DFT results

Within r²SCANh, BaGd2ZnO5 in #62 (remark: in its own antiferromagnetic order) is found to have a magnetic moment of 0.00 μB/formula unit.

SrPt3AlSi in #187 was studied in PBE, where its magnetic moment equals 0.00 μB/formula unit.